Calculated properties

| Compound | Symmetry | Theory | Result |
|---|---|---|---|
| WZn7 | Fm-3m, no. 225 | r²SCAN | cell volume V (32 atoms) 455.8 Å³; volume per atom 14.24 Å³ |
| O8SiSnZn4 | F-43m, no. 216 | MACE-MPA-0+D3(BJ) (machine-learned potential) | unit-cell volume 611.7 Å³; number of formula units Z 4; volume per atom 10.92 Å³ |
| Ru2SbZn | Fm-3m, no. 225 | r²SCAN | volume of the conventional unit cell (Z = 4) 236.6 Å³; volume per atom 14.79 Å³ |
| SrBr2 (strontium bromide) | Pnma, no. 62 | r2SCAN+rVV10 | unit cell volume 409.0 Å³; number of atoms in the cell 12 |
| GeO | P213 | r²SCAN | volume of the conventional unit cell 115.2 Å³; number of atoms in the cell 8 |
| Au2CuSiTe4 | I-4 | r²SCAN | volume of the unit cell (Z = 2) 450.2 Å³; volume per atom 28.14 Å³ |
| TlSe-type InGaSe2 | I4/mcm | LDA | conventional cell volume 385.6 Å³; number of formula units Z 4 |
| Al3As8B5 | Pm, no. 6 | r²SCAN | unit cell volume (16 atoms) 272.8 Å³ |